formula	space group	functional	result
ZB InP	-	HSEsol	unit cell volume 200.4 Å³; number of atoms in the cell 8
SnPbS2	No. 123	PET-OMAD-S (machine-learned potential)	volume of the conventional unit cell (Z = 1) 98.76 Å³